1. monoclinic Sr2Ca3Ga2 in C2/m, No. 12: r2SCAN convex hull distance ΔE_hull 50 meV/atom, cohesive energy 2.50 eV/atom, total DOS at the Fermi energy 0.83 per eV per atom, Sommerfeld parameter γ from the bare DOS at EF 13.65 mJ/(mol K²), mass per unit volume 2.89 g/cc